First-principles data

MoS2 on BiOI was studied in r²SCAN+rVV10, where its areal binding energy equals 14.1 meV Å⁻², its interlayer distance equals 3.59 Å and its interlayer dipole step equals 0.0784 eV. Within r²SCAN+rVV10, monolayer ZrNI stacked on monolayer Sb2Te3 is found to have an areal binding energy of 14.5 meV Å⁻², an interlayer distance of 3.74 Å and an interlayer dipole step of -0.0799 eV.